Computed values

1. Zn5S2Se3 in R3m: DFT-PBEsol frequency of the lowest Γ-point optical mode (negative values denote imaginary frequencies) 39.18 cm-1, Tr(κ$_{L}$)/3 at 300 K 13.62 W/(m·K), phonon thermal conductivity κ$_{ph}$ in the plane normal to c at 300 K 14.89 W/(m·K), isotopically pure lattice thermal conductivity κ$_{pure}$ at 300 K, averaged over x, y and z 14.17 W/(m·K)
2. P$\bar{3}$m1 Hf$_{2}$N$_{2}$S(0001)/6H SiC(0001)A stack, lattice match 2: r2SCAN+rVV10 with HSE06 band edges valence band lineup (Hf$_{2}$N$_{2}$S measured from SiC) 0.684 eV, conduction band lineup (Hf$_{2}$N$_{2}$S measured from SiC) -0.481 eV
3. CaCTeO$_{5}$ in Pbca, no. 61, for T = 600 K: DFT-r2SCAN phonon frequency below which 50% of the heat is carried for a grain size of 100 nm 47 cm-1, phonon frequency below which 90% of the heat is carried for a grain size of 100 nm 193 cm-1
4. Rb$_{2}$MoS$_{4}$ (rubidium tetrathiomolybdate) in Pnma, no. 62, (001) facet, Rb-terminated, with 2 S beneath: r2SCAN+rVV10 isotropic surface stress f (tensile positive) 0.1 N/m
5. NbNiB in Cmcm, no. 63: DFT-r2SCAN electron-phonon coupling parameter λ$_{ep}$ 0.30, proportion of the total e-ph coupling strength λ carried by the three lowest-lying branches 45 %, T$_{c}$ 0.00 K, anisotropic superconducting transition temperature 0.00 K, electronic specific heat coefficient γ including electron-phonon enhancement 3.7 mJ/(K² mol of formula units), total density of states at E$_{F}$ (spin up + spin down) 0.40 per eV per atom
6. Al5P2AsSb2 in R3m: r2SCAN+SOC theoretical energy gap 0.5 eV
7. Fe$_{4}$BiAs in Imma, no. 74: vdW-DF2 magnetization M 1.7 μB/atom
8. Cr$_{6}$O$_{11}$ in P$\bar{1}$, no. 2: DFT-HSE06 largest site-resolved magnetic moment 2.35 μB, saturation magnetization 1.00 T
9. CaCo$_{2}$Ga$_{2}$ in Fddd, no. 70: DFT-HSE06 formation energy 0.0 eV atom⁻¹
10. C$_{6}$H$_{16}$AuBF$_{4}$N$_{4}$ in C2/c, no. 15: r2SCAN+rVV10 asymmetry parameter of the electric field gradient at B 0.98, magnitude of C$_{Q}$(B) 0.020 MHz, highest NQR transition frequency for B 0.012 MHz
11. In$_{x}$Dy$_{1-x}$TaO$_{4}$ (x = 0.25) in P2/c, no. 13, configurationally random alloy: DFT-r2SCAN atomic volume 12 A^3/atom
12. tetragonal perovskite BTO, vacant oxygen site (VO), 1b (0.5, 0.5, 0.04): r2SCAN with HSE06 band edges (remark: further charges may be stable; By its imaginary polar vibration the perfect crystal would distort at 0 K, and these numbers are for the undistorted form) PL FWHM (300 K, hole capture, initial charge +1) 0.55 eV
13. GeSi5 in P-3m1: DFT-r2SCAN atomic volume 21 A^3/atom
14. Sc$_{2}$Pd$_{9}$Au in P4/mmm, no. 123: DFT-r2SCAN λ$_{dip}$ (reflectance) 660 nm, reflectance at the dip minimum 46 %
15. Sc$_{3}$S$_{4}$ in C2/m, no. 12, -0.75% (010) biaxial strain: DFT-r2SCAN first-shell Sc bond distance (max.) 2.618 Å, perpendicular strain ε$_{⊥}$ along the (010) normal 0.355 %
16. Cu$_{2}$MgSiSe$_{3}$S in Cm, no. 8, lithium substituting for magnesium (LiMg), under the most favorable growth conditions for the defect: r2SCAN with HSE06 band edges midgap formation energy -0.27 eV
17. Mg$_{3}$In$_{2}$S$_{6}$ in R3, no. 146: r2SCAN+rVV10 (remark: without LO-TO splitting) highest Γ-point phonon frequency 401 cm-1
18. In$_{2}$Al$_{5}$As$_{4}$P$_{3}$ in R3m, no. 160, 2 GPa: DFT-r2SCAN theoretical smallest direct gap 1.640 eV
19. Ti$_{5}$AuZn$_{4}$ in Pmmm, no. 47: DFT-r2SCAN atomisation energy per atom 3.57 eV atom⁻¹, density 7.39 g/cm³, formation energy with SOC -0.303 eV atom⁻¹
20. C18H20CuN4O6 in P-1: r2SCAN+rVV10 main component V$_{zz}$ of the EFG tensor at Cu -5.70 ×10²¹ V/m², asymmetry parameter of the electric field gradient at Cu 0.28, magnitude of C$_{Q}$(Cu) 30.3 MHz, highest NQR transition frequency for Cu 15.3 MHz
21. Sr$_{3}$Cu$_{2}$Sc$_{2}$O$_{5}$S$_{2}$ in I4/mmm, no. 139: DFT-r2SCAN closest Sc–O contact distance 1.98 Å, closest Cu–S contact distance 2.42 Å, closest Sr–O contact distance 2.53 Å
22. PdSb2 in Pa-3: DFT-r2SCAN palladium 4d occupation number per atom 9.2, E$_{F}$-referenced center of mass of the occupied Pd 4d partial DOS -3.80 eV, antimony 5s occupation number per atom 1.7, E$_{F}$-referenced center of mass of the occupied Sb 5s partial DOS -9.23 eV, antimony 5p occupation number per atom 3.2, E$_{F}$-referenced center of mass of the occupied Sb 5p partial DOS -3.05 eV
23. VReNbS$_{6}$ in Cm, no. 8: rev-vdW-DF2 formation energy -1.0 eV atom⁻¹
24. SrPd9Ga2 in I41/amd: DFT-r2SCAN unscreened free-electron (Drude) plasma energy 3.97 eV, lowest principal unscreened plasma frequency 3.60 eV, quasi-static Q$_{LSPR}$ (−ε$_{1}$/ε$_{2}$) at 633 nm 0.12, percentage of solar radiation absorbed by an opaque slab 40 %, light transmittance τ$_{v}$ of a 10 nm layer 25 %, spectral width of the hyperbolic regime 0.00 eV
25. CsCaN$_{3}$O$_{6}$ in R3, no. 146: DFT-PBEsol frequency of the lowest Γ-point optical mode (negative values denote imaginary frequencies) 64.40 cm-1, average high-frequency dielectric constant 2.653, polarization-averaged long-wavelength refractive index 1.629, birefringence n$_{∥}$ − n$_{⊥}$ relative to the optic axis 0.015
26. Sr$_{3}$Co(CN)$_{3}$ in P6$_{3}$/m, no. 176: DFT-r2SCAN energy above the convex hull 0.0 meV per atom, atomisation energy per atom 5.47 eV atom⁻¹, density 3.78 g/cm³
27. Y$_{2}$Pt$_{4}$Al$_{3}$ in Cmce, no. 64: DFT-r2SCAN imaginary part of the interband dielectric function at 3 eV 11, imaginary part of the interband dielectric function at 5 eV 8.3
28. Rh$_{5}$Ge$_{4}$ in R3, no. 146: DFT-PBEsol formation energy -0.4 eV atom⁻¹
29. Sc$_{2}$Ir$_{6}$B in Fm$\bar{3}$m, no. 225: DFT-r2SCAN C$_{11}$ 441 GPa, C$_{12}$ 183 GPa, C$_{44}$ 152 GPa
30. NaLi$_{2}$AsSe$_{4}$ in I$\bar{4}$2m, no. 121: r2SCAN+rVV10 main component V$_{zz}$ of the EFG tensor at Na 0.40 ×10²¹ V/m², asymmetry parameter of the electric field gradient at Na 0.00, magnitude of C$_{Q}$(Na) 1.01 MHz, highest NQR transition frequency for Na 0.507 MHz, main component V$_{zz}$ of the EFG tensor at Li 0.127 ×10²¹ V/m², asymmetry parameter of the electric field gradient at Li 0.00
31. M'-holmium tantalate: r2SCAN+rVV10 density 9.44 g/cm³, energy relative to competing phases -73 meV per atom
32. Na$_{2}$Sc$_{2}$SeTe$_{3}$ in C2, no. 5: DFT-PBEsol atomic volume 33 A^3/atom